{"compound": "amorphous (Nb2O5)0.736(La2O3)0.075(Ta2O5)0.075(SiO2)0.113", "method": "r²SCAN+rVV10", "remark": "a learned potential made the glass", "vibrational entropy S_vib at 300 K [k_B per atom]": 2.38, "energy of zero-point motion [meV per atom]": 72.4}
{"compound": "amorphous Ge2Sb2Se4Te", "method": "r²SCAN+rVV10", "remark": "a learned potential made the glass", "vibrational entropy S_vib at 300 K [k_B per atom]": 5.24, "energy of zero-point motion [meV per atom]": 23.5}
{"compound": "amorphous Fe78Nb9P13", "method": "DFT (r2SCAN)", "remark": "a learned potential made the glass; some cells are partly ordered", "vibrational entropy S_vib at 300 K [k_B per atom]": 3.48, "energy of zero-point motion [meV per atom]": 38.5}
{"compound": "amorphous (SnO2)0.64(ZrO2)0.3(ZnO)0.06", "method": "r²SCAN+rVV10", "remark": "a learned potential made the glass", "vibrational entropy S_vib at 300 K [k_B per atom]": 2.33, "energy of zero-point motion [meV per atom]": 68.2}